Fe5CoAl6 (P2/m) was studied in r2SCAN+DMFT at 600 K with a fixed double counting, where its proportion of states on the magnetic ions at the poorer edge of the DMFT band gap, defined as 0 if the gap is absent or set by a broad band equals 0.00 %.

SnSrTe2 (P4/mmm, tetragonal) was studied in r2SCAN+rVV10, where its dNN(Sn–Te) equals 3.26 Å and its dNN(Sr–Te) equals 3.26 Å.

Within HSE06+SOC, holes in defect chalcopyrite cadmium gallium telluride is found to have a Seebeck coefficient S at T = 300 K and doping concentration 1e+18 cm⁻³ of 388 μV/K, a Seebeck coefficient S at T = 300 K and doping concentration 1e+19 cm⁻³ of 218 μV/K, a Seebeck coefficient S at T = 300 K and doping concentration 1e+20 cm⁻³ of 113 μV/K and a Seebeck coefficient S at T = 300 K and doping concentration 1e+21 cm⁻³ of 37 μV/K.

A (1 0 0)-oriented surface of ZnAgSr3 (P21/m, monoclinic) was studied in PBEsol, where its surface energy equals 0.5 J m⁻².